Computed values

Formula & Space group & Case & Functional & 50% quantile of the κ_L-weighted phonon frequency distribution for a 100 nm grain size [1/cm] & 90% quantile of the κ_L-weighted phonon frequency distribution for a 100 nm grain size [1/cm] \\
\hline
Co2FeF6 & P42/mnm & at 300 K & r2SCAN+U & 93 & 208 \\
rhombohedral NiGaV3Se8 & R3m & at T = 300 K & r2SCAN & 47 & 97 \\